Simulation summary

When SrCaCu(PO4)2 [P-1] is calculated with r2SCAN+U, the energy above the hull (EAH) is 21 meV/atom and the D_calc is 3.89 g/cm^3.

We ran HSE06+SOC on electron carriers in brucite (Mg(OH)2) and found that its highest power factor normalised by the relaxation time at 300 K is 2.8 ×10¹⁰ W/(m K² s), its highest power factor normalised by the relaxation time at 600 K is 7.8 ×10¹⁰ W/(m K² s) and its highest power factor normalised by the relaxation time at 900 K is 14 ×10¹⁰ W/(m K² s).